* Cu2Mn3O8 (C2/m): r2SCAN+U electron effective mass m* 2.10 m0
* Ba3Ti4O9 (C2): r2SCAN+U electron effective mass m* 3.50 m0
* Bi2CdHfO6 (#146): r2SCAN electron effective mass m* 0.84 m0
* BiInAl2Se6 (#15): r2SCAN+rVV10 electron effective mass m* 0.88 m0